Simulation summary

Mo2IrO6 (P-3m1), at p = 7.5 GPa; HSE06 (remark: not the ground state); magnetic moment 0.43 μB/atom
Co2Ir6Ga (P42/mnm); r2SCAN; magnetic moment 0.55 μB/atom
NiAsF (P2/m); r2SCAN; magnetic moment 0.00 μB/atom
YCoGa (C2/m); r2SCAN; magnetic moment 0.00 μB/atom
Li18ZnNi3Mn4(CO3)8F18 (P-1); r2SCAN (remark: the magnetic order is undecided); magnetic moment 0.18 μB/atom
K2HgGeSe4 (I-42m); r²SCAN+rVV10; magnetic moment 0.00 μB/atom
C10H6Br4Cl2CuN2 (C2/c); r²SCAN+rVV10; magnetic moment 0.00 μB/atom
FePt3Ga (C2/c), (010) surface, 14.5 Å film; HSE06; magnetic moment 0.84 μB/atom
CdMnCl4 (R-3m); r²SCAN+U+rVV10; magnetic moment 0.83 μB/atom
Y4IrSi3 (Pmm2); r2SCAN; magnetic moment 0.05 μB/atom
Y2ZnGeO6 (P21/c); r2SCAN; magnetic moment 0.00 μB/atom
Sc2Co5AlB2 (P4/mbm); r2SCAN; magnetic moment 0.01 μB/atom
thiospinel CuV2S4; r2SCAN; magnetic moment 0.43 μB/atom
Mn2AlPt (P4/mmm); HISS (remark: not the ground state); magnetic moment 2.05 μB/atom
Mg7MnO8 (P4/mmm), uniaxial [110] strain of -1%; PBEsol; magnetic moment 0.31 μB/atom
CuC2S2O6F6 (P-1); r²SCAN+rVV10; magnetic moment 0.00 μB/atom
pyrophanite (MnTiO3) (R-3); optB86b-vdW (remark: in its own antiferromagnetic order); magnetic moment 0.00 μB/atom
TiNb2Mn3 (P4/mmm); HSE06; magnetic moment 0.01 μB/atom
CrRuPt2 (P4/mmm); r2SCAN; magnetic moment 0.41 μB/atom
Re6RuOs (P-6m2); r2SCAN; magnetic moment 0.00 μB/atom
Nb6Mo5Ru (Immm); r2SCAN; magnetic moment 0.00 μB/atom
La3ScO6 (R-3); r2SCAN; magnetic moment 0.00 μB/atom
GeSi3 (R-3); r2SCAN; magnetic moment 0.00 μB/atom
Fe5Co6Zn (Immm); r2SCAN; magnetic moment 2.00 μB/atom